Simulation summary

Al1 Cu3 [Pmmn] / PBE / volume: 12.5 Å³ per atom
TaRh2Zn [Fm-3m] / r2SCAN / centre of the filled Rh d states: -3.60 eV
Li1 Sc1 Se2 [C2/m] / r2SCAN+D4 / net magnetic moment: 0.00 μB per atom
Lu1 O7 Sc1 Si2 [C2] / SevenNet-0+D3(BJ) (machine-learned potential) / lowest optical phonon at the zone centre (negative if imaginary): 114.7 cm⁻¹
Al2 Ga1 P2 Sb1 [I-4m2], in the unit cell of GaAl<sub>2</sub>P<sub>2</sub>As / WC / mean electron effective mass: 0.31 electron masses
Ga2Al3P2As3 [Cm] / PET-OMat-S (machine-learned potential) / shear modulus (Hill average): 42.00 GPa / Young's modulus (Hill average): 104.8 GPa / Poisson's ratio (Hill average): 0.248 / Vickers hardness (empirical estimate): 6.343 GPa / longitudinal speed of sound in a polycrystal: 5.781 km/s / transverse speed of sound in a polycrystal: 3.348 km/s
B1 C1 Nb1 V1 [R3m] / MACE-MPA-0 (machine-learned potential) / lowest optical phonon at the zone centre (negative if imaginary): 198.7 cm⁻¹
KSbBr4 [Pnna], gap: HSE06, wavelength: 589, thickness: 500 / r2SCAN with spin-orbit coupling, by independent particles and with the shift to HSE06's gap, at long wavelengths / long-wave refractive index by independent particles with spin-orbit coupling: 2.09 / long-wave birefringence by independent particles with spin-orbit coupling: 0.078